Formula  Symmetry  Theory  Computed minimum direct band gap [eV]
HfSc2MgN4  P2/m  HSE06  0.750